triclinic CaNi2(P2O7)2 [P1]
functional: r2SCAN+U
elastic constant (C24): 3.0 GPa
elastic constant (C25): -0.7 GPa
elastic constant (C26): -13.3 GPa
elastic constant (C34): 12.5 GPa
elastic constant (C35): 5.7 GPa
elastic constant (C36): 9.9 GPa

Fe2Pt2Cu3 [C2/m]
functional: r2SCAN
elastic constant (C44): 98.0 GPa
elastic constant (C55): 47.9 GPa
elastic constant (C66): 84.7 GPa
elastic constant (C15): -25.5 GPa
elastic constant (C25): -12.2 GPa
elastic constant (C35): 15.5 GPa

monoclinic IrPd3Ge4 [Pm]
functional: r2SCAN
elastic constant (C44): 74.1 GPa
elastic constant (C55): 90.2 GPa
elastic constant (C66): 79.0 GPa
elastic constant (C15): 2.2 GPa
elastic constant (C25): 0.0 GPa
elastic constant (C35): 0.5 GPa

LaAu3 [Fm-3m]
functional: r2SCAN
elastic constant (C11): 100 GPa
elastic constant (C12): 86.1 GPa
elastic constant (C44): 1.2 GPa

TiTaSi2P2 [P4mm]
functional: r2SCAN
elastic constant (C11): 315 GPa
elastic constant (C12): 92.0 GPa
elastic constant (C13): 71.0 GPa
elastic constant (C33): 374 GPa
elastic constant (C44): 46.5 GPa
elastic constant (C66): 162 GPa

triclinic C14H18F6N2O2 [P-1]
functional: r2SCAN+rVV10
elastic constant (C45): 2.6 GPa
elastic constant (C46): -2.8 GPa
elastic constant (C56): -4.5 GPa

orthorhombic NaSi6 [Cmcm]
functional: r2SCAN
elastic constant (C44): 40.8 GPa
elastic constant (C55): 56.9 GPa
elastic constant (C66): 54.7 GPa

monoclinic Cu2ZnTeO6 [C2/c]
functional: r2SCAN
elastic constant (C46): -1.2 GPa

monoclinic Ag2IrO4 [C2/m]
functional: r2SCAN
elastic constant (C44): 21.0 GPa
elastic constant (C55): 60.0 GPa
elastic constant (C66): 33.9 GPa
elastic constant (C15): 23.6 GPa
elastic constant (C25): 18.9 GPa
elastic constant (C35): 58.4 GPa

Ca2La3N4 [C2/m]
functional: r2SCAN
elastic constant (C46): -1.0 GPa

cubic SrMg2 [Fd-3m]
functional: r2SCAN
elastic constant (C11): 42.9 GPa
elastic constant (C12): 19.0 GPa
elastic constant (C44): 21.7 GPa

orthorhombic LiFeO2 [Pna21]
functional: r2SCAN+U
elastic constant (C44): 41.8 GPa
elastic constant (C55): 39.2 GPa
elastic constant (C66): 40.8 GPa

BaTa4O6 [P4/mmm]
functional: r2SCAN
elastic constant (C11): 497 GPa
elastic constant (C12): 106 GPa
elastic constant (C13): 116 GPa
elastic constant (C33): 339 GPa
elastic constant (C44): 113 GPa
elastic constant (C66): 135 GPa

hexagonal Zr3MnAl3Si2 [P-62m]
functional: r2SCAN
elastic constant (C11): 210 GPa
elastic constant (C12): 71.1 GPa
elastic constant (C13): 94.0 GPa
elastic constant (C33): 207 GPa
elastic constant (C44): 105 GPa

monoclinic C3H10CdNO7P [Cc]
functional: r2SCAN+rVV10
elastic constant (C44): 16.9 GPa
elastic constant (C55): 19.9 GPa
elastic constant (C66): 16.7 GPa
elastic constant (C15): -5.9 GPa
elastic constant (C25): 9.3 GPa
elastic constant (C35): 16.5 GPa

monoclinic SrCuScS3 [P21/m]
functional: r2SCAN
elastic constant (C11): 90.2 GPa
elastic constant (C12): 38.6 GPa
elastic constant (C13): 46.5 GPa
elastic constant (C22): 145 GPa
elastic constant (C23): 33.4 GPa
elastic constant (C33): 117 GPa